Simulation summary

The (La_Zr + Ca_Zr) complex in monoclinic zirconium dioxide (P2_1/c, No. 14) was studied in HSE06 (remark: the host may rearrange around Ca_Zr–La_Zr(+2); the host may rearrange around Ca_Zr(0); the host may rearrange around La_Zr(+2)), where its association energy for Fermi level at the host's own trapped hole's level (isolated defects minus complex) equals 0.81 eV. Electrons in Li2SiO3 (Cmc21) was studied in r2SCAN+SOC, where its maximum PF/τ at room temperature equals 3.1 ×10¹⁰ W/(m K² s), its maximum PF/τ at 600 K equals 8.6 ×10¹⁰ W/(m K² s) and its maximum PF/τ at 900 K equals 16 ×10¹⁰ W/(m K² s). Within r²SCAN, AsCu5Pd4 (C2/m, No. 12) is found to have a ħω_p of 4.61 eV, a root-mean-square Fermi velocity of 5.66 ×10⁵ m/s, a bulk resistivity × electron mean free path of 13.7 ×10⁻¹⁶ Ω m², a smallest intraband plasma frequency of 3.42 eV, a plasma frequency along the direction where it is highest of 5.68 eV and a product of resistivity and electron mean free path along the most favourable axis of 9.12 ×10⁻¹⁶ Ω m². Within r2SCAN+D3(BJ), AgCNO (Cmcm, No. 63) (biaxially strained by +2% in the (100) plane) (remark: without LO-TO splitting) is found to have a highest-frequency Γ mode without LO–TO splitting of 2182 cm-1. Within M06, Ga4N3P (Cm, No. 8) (in the Al4N3P lattice) is found to have a calculated energy band gap of 1.33 eV. HfO4Zn2 (C2/m, No. 12) was studied in r2SCAN+SOC, where its electronic band gap at the r2SCAN+SOC level equals 3.32 eV. Within r²SCAN, the Ta_Mo defect in FeMoTi6 (I4/mmm, No. 139) (1 in every 4 substituted) is found to have a DOS near E_F (about ±0.4 eV) of 1.361 states/eV per atom. SrLaAu2P2 (P-3m1) (-1.2% uniaxial strain along [11-20]) was studied in GGA-PBEsol, where its calculated energy band gap equals 0.00 eV.